First-principles data

intermetallic CaBi$_2$ (I4$_1$/amd) | r²SCAN | total spin moment: 0.00 μB/formula unit
YB4 (P4/mbm) | revTPSS | total spin moment: 0.00 μB/formula unit